Simulation summary

vdW-DF-cx predicts that alpha-OPb has a magnetic moment per formula unit of 0.00 μB.
r2SCAN predicts that TaFe3 (P4/mmm) (remark: the magnetic order is undecided) has a total magnetic moment of 5.86 μB/formula unit.
r2SCAN predicts that NaZnVF6 (P42nm) (remark: another spin order may be lower) has a total spin moment of 2.00 μB per formula unit.
r2SCAN gives BaCsSb (No. 62) a net magnetic moment of 0.00 μB/formula unit.
LDA gives MnNiTe2 (R3m) (remark: another spin order may be lower) a total magnetic moment of 3.45 μB per formula unit.
HSE06 predicts that La2TcO5 (P21/c) has a total spin moment of 0.00 μB/formula unit.
r2SCANh predicts that KTaN2 (I-42d) has a magnetic moment of 0.00 μB/formula unit.
PBEsol gives Co2Fe3Ni3 (No. 115) (remark: another spin order may be lower) a magnetic moment per formula unit of 12.64 μB.
r2SCAN gives MgIr2O6 (P42/mnm) a magnetic moment of 0.00 μB per formula unit.
WC gives Fe2Ni (No. 227) (remark: another spin order may be lower) a magnetic moment per formula unit of 4.85 μB.
r2SCAN gives ScNiRu (Imma) a net magnetic moment of 0.00 μB/formula unit.
r2SCAN+rVV10 gives CsSe2Ti (No. 15) (remark: other calculations of this phase find no net moment) a magnetic moment of 1.0 μB/formula unit.
r2SCAN+rVV10 predicts that B4CN4 (No. 8) has a net magnetic moment of 0.00 μB/formula unit.
r2SCAN+rVV10 predicts that Ca3MgSnTe5 (Imm2) has a magnetic moment of 0.00 μB/formula unit.
r2SCAN predicts that Cu2Sc8Zn (No. 12) has a total spin moment of 1.38 μB per formula unit.
r2SCAN+rVV10 predicts that Cu2FeGaTe4 (No. 115) has a total spin moment per formula unit of 0.00 μB.
r2SCAN predicts that RuSc2 (No. 139) has a net magnetic moment of 0.00 μB per formula unit.
r2SCAN+rVV10 gives Al4Cl3PS3 (No. 166) a total magnetic moment per formula unit of 0.00 μB.
r2SCAN+rVV10 predicts that Zr3Tc2In (P-3m1) has a net magnetic moment of 0.00 μB per formula unit.
r2SCAN gives Dy2SbSe (No. 59) (remark: 4f moments left out) a magnetic moment of 0.00 μB per formula unit.
r2SCAN gives Mo2Si3 (No. 139) a net magnetic moment per formula unit of 0.00 μB.
r2SCAN+rVV10 gives BaHf4Se12Y2 (No. 12) a total magnetic moment of 0.00 μB per formula unit.
PBE gives FePd2Pt (No. 225) (remark: another spin order may be lower) a total magnetic moment of 3.93 μB/formula unit.
r2SCAN predicts that Ag6F12U (No. 148) has a net moment of 2.00 μB/formula unit.
r2SCAN predicts that H6K2Si (No. 186) has a total magnetic moment per formula unit of 0.00 μB.
r2SCAN predicts that Cs2I4O2U (No. 12) has a total magnetic moment per formula unit of 0.00 μB.
r2SCAN gives Sr2FeVO6 (Fm-3m) a total magnetic moment per formula unit of 0.00 μB.
r2SCAN predicts that AmB6Ba2O12 (No. 148) has a net magnetic moment of 7.00 μB/formula unit.
r2SCAN+U predicts that CaCrF6K (No. 163) has a total magnetic moment of 3.00 μB per formula unit.
r2SCAN+rVV10 gives AlPSi (No. 31) a magnetic moment of 0.00 μB per formula unit.
WC gives Co4MgO8 (No. 160) (remark: other calculations of this phase find no net moment) a total magnetic moment of 5.99 μB/formula unit.
PBEsol gives Pd13Be11Zn2 (Cmmm) a magnetic moment of 0.00 μB per formula unit.